Calculated properties

DFT (r2SCAN) run on pyrochlore-type indium disilicate finished: specific heat at 300 K = 0.475 J/(g K)